Compound	Symmetry	Method	Formation energy relative to the convex hull [meV per atom]	Crystal binding energy relative to isolated atoms [eV atom⁻¹]	Theoretical density [g cm⁻³]	Formation energy E_f calculated with spin–orbit coupling (SOC) [eV atom⁻¹]
Pt2 Sb2 Sc1 Y1	No. 6	r2SCAN	10	5.42	9.40	-1.303